Calculated properties

YMoO3 (Pnma); Boltzmann equation in r2SCAN+U; mean fractional phonon linewidth ⟨Γ/ω⟩ at T = 300 K from r²SCAN+U: 6.5 %